## Nb2O3F3 (R-3m), element: Nb
r2SCAN, initial state alone results
average niobium 3d5/2 XPS binding energy (initial-state estimate): 205.82 eV
site-to-site spread (max − min) of Nb 3d5/2 binding energies in the initial-state approximation: 0.00 eV